With r2SCAN+U shifted to the HSE06 gap, we obtain for EuFe6O34P8Rb7 in P-1 a refractive index at long wavelengths of 1.66, an electronic permittivity of 2.74, a refractive index at 589 nm of 1.69, a birefringence at long wavelengths of 0.031, a birefringence at 589 nm of 0.037 and a Abbe number of 23.
Calculations on C10H13ClN2O4 in P2_1 with r2SCAN+rVV10 shifted to the HSE06 gap yield a refractive index at long wavelengths of 1.72, an electronic permittivity of 2.95, a refractive index at 589 nm of 1.76, a birefringence at long wavelengths of 0.208, a birefringence at 589 nm of 0.259 and a Abbe number of 19.